DFT results

Formula; Space group; Method; Result
Cm6NiTe2; P-62m; r²SCAN; unit cell volume (9 atoms) 252.3 Å³
MoCoTa; No. 156; MACE-MPA-0 (machine-learned potential); "unit cell volume (3 atoms) 44.45 Å³; volume per atom 14.82 Å³"
CdNaSb; No. 62; r²SCAN; unit cell volume (12 atoms) 323.0 Å³
Ni12ScB6; No. 36; GGA-PBEsol; "unit cell volume 734.2 Å³; number of atoms in the cell 76"